- ordered Hf0.5Zr0.5O2 (Pc, No. 7), (La_Hf + W_Hf) complex, ordered alloy phase: r2SCAN (remark: some electrons of La_Hf–W_Hf(-4) may be the host's own; some electrons of W_Hf(-3) may be the host's own) binding energy of the complex (> 0 is attractive) for La_Hf[-] + W_Hf[3-] → (La_Hf-W_Hf)[4-] 0.05 eV